We ran Boltzmann equation in r2SCAN on Ga2ZnGeN4 [I-42m, No. 121] (temperature: 300) and found that its average κL (r2SCAN, 300 K) is 88.6 W/(m K), its smallest eigenvalue of the κL tensor at room temperature (r2SCAN-BTE) is 86.91 W/(m K), its κL anisotropy (max/min) at room temperature from the r²SCAN phonon BTE is 1.06, its mean relative phonon linewidth at room temperature (BTE, r2SCAN) is 0.40 % and its proportion of κL due to wave-like phonon tunnelling at room temperature (Boltzmann equation, r2SCAN) is 0.00 %.
When LiBO2 [I-42d, No. 122] (temperature: 300) is calculated with Boltzmann equation in r2SCAN, the average κL (r2SCAN, 300 K) is 35.3 W/(m K), the smallest eigenvalue of the κL tensor at room temperature (r2SCAN-BTE) is 33.99 W/(m K), the mean relative phonon linewidth at room temperature (BTE, r2SCAN) is 0.79 % and the proportion of κL due to wave-like phonon tunnelling at room temperature (Boltzmann equation, r2SCAN) is 1.34 %.